Calculations on K2BaOTe in Cmcm with r²SCAN yield a density of 3.85 g/cm3, an energy above the convex hull of competing phases of 65 meV atom⁻¹ and a cohesion energy of 3.54 eV atom⁻¹.
With r2SCAN+rVV10, we obtain for InAlSe3 in R3m a mass of selenium liberated in step 1 relative to initial sample mass of 10.4 %.
Calculations on orthorhombic PdAsS in Pmn2₁ with r²SCAN yield an E_form of -0.38 eV atom⁻¹.
Calculations on Li4LaAsI4 in I4/mmm with r2SCAN+rVV10 yield a me* of 0.25 m₀.
With r²SCAN, we obtain for D022 NbGa₃ (under biaxial strain of +1.5% in the (001) plane, other dimensions fixed) a strain-induced change in total energy of 7.718 meV atom⁻¹ and an average in-plane normal stress (+ tensile, − compressive) of 5.042 GPa.
Calculations on monoclinic Fe₂Pt₂PdNi in Cm (+2.4% [100] uniaxial strain) with EAM (force field) yield a strain-induced change in total energy of 2.116 meV atom⁻¹ and a longitudinal stress in uniaxial tension (+) or compression (−) of 2.349 GPa.
Calculations on tetragonal BeZnS₂ in P4̄m2 (-2.4% [001] uniaxial strain) with LDA (VWN) yield a hole effective mass mh* harmonically averaged over directions of 0.424 m₀.
With vdW-DF-cx, we obtain for tetragonal Ti₂TaRu₃ in P4/mmm an atomic volume of 14.6 Å³ per atom.
With r2SCAN, averaged at 300 K, we obtain for orthorhombic LiCuHfS₃ in Cmc2₁ an average hole effective mass of 1.21 m₀.
With r²SCAN, we obtain for tetragonal LiAlO₂ in P4/nmm a density of 3.35 g/cm3 and a cohesion energy of 5.35 eV atom⁻¹. In experiments on LiAlO2 (phase not stated), the density is 2.554 g/cm³.
Calculations on hexagonal NaSrAs in P6̄2m with HSE06@PBE yield a computed Eg^dir of 1.651 eV.
With r²SCAN, we obtain for rhombohedral MgNi₄S₆ in R3̄ a computed band gap Eg of 0.00 eV.